Computed values

Lu12AsPS8 (Amm2) by PET-OMAD-S (machine-learned potential) -> volume of the unit cell 868.7 Å³, number of atoms in the cell 44, volume per atom 19.74 Å³
Pb5STe4 (I4/mmm) by DFT (PBE) -> volume of the conventional unit cell 677.7 Å³, number of atoms in the cell 20, volume per atom 33.89 Å³
SrCrO4 (I41/amd) by DFT (r2SCAN) -> unit cell volume (24 atoms) 373.8 Å³
VCu2Al (Fm-3m) by DFT (PBEsol) -> cell volume V (16 atoms) 202.8 Å³
Ba3P4 (Fdd2) by DFT (r2SCAN) -> unit cell volume 1702 Å³, number of atoms in the cell 56, volume per atom 30.40 Å³
ZrMo3V2N6 (P3m1) by DFT (r2SCAN) -> unit cell volume (12 atoms) 118.8 Å³
CaIrO3-type Ga2O3 by SevenNet-0 (machine-learned potential) -> volume of the conventional unit cell (Z = 4) 192.5 Å³
Y2PdMn3Al4 (P-4m2) by HSE12 -> unit-cell volume (10 atoms) 198.2 Å³
ScIn2AlN4 (Pmmm) by r2SCAN+D3(BJ)-ATM -> unit cell volume 90.15 Å³, number of formula units Z 1
La3AlC (Pm-3m) by DFT (PBEsol) -> cell volume (Z = 1) 135.2 Å³
Si2C (P2/m) by DFT (r2SCAN) -> unit cell volume (12 atoms) 154.0 Å³
LiScTiO4 (Pmc21) by DFT (r2SCAN) -> unit cell volume 151.2 Å³, number of atoms in the cell 14
Cs2PdI2Br4 (I4/mmm) by DFT-LDA -> cell volume V (Z = 2) 575.4 Å³, volume per atom 31.97 Å³
Ta2In (I4/mmm) by DFT (PBEsol) -> conventional cell volume (Z = 2) 112.5 Å³
Na3Cr3VO8 (C2/m) by PBE+U -> conventional cell volume (30 atoms) 343.5 Å³
Dy2O2Te (I4/mmm) by CHGNet 0.3.0 (machine-learned potential) -> unit cell volume 192.0 Å³, number of atoms in the cell 10
NaSn6Ge24MoTe32 (P1) by r2SCAN+rVV10 -> cell volume V 1800 Å³, number of atoms in the cell 64
Sn8Bi2AsP3 (Pm) by DFT (r2SCAN) -> unit-cell volume 367.2 Å³, number of atoms in the cell 14, volume per atom 26.23 Å³
Hf2TiO6 (P321) by DFT (r2SCAN) -> cell volume 313.5 Å³, number of atoms in the cell 27
YIr2Al (R-3m) by DFT (r2SCAN) -> unit cell volume (hexagonal axes) 622.1 Å³, number of formula units Z 9
PbHgSSe (Pmm2) by DFT (PBE) -> volume of the conventional unit cell (Z = 1) 112.9 Å³, volume per atom 28.22 Å³
CuRuNb2 (P4/mmm) by DFT (PBEsol) -> unit cell volume (12 atoms) 180.0 Å³, volume per atom 15.00 Å³
MgCoSc2SbI4 (P3m1) by r2SCAN+rVV10 -> cell volume (Z = 1) 266.8 Å³
Ag2In2GeS6 (Cc) by DFT (r2SCAN) -> unit cell volume 1039 Å³, number of atoms in the cell 44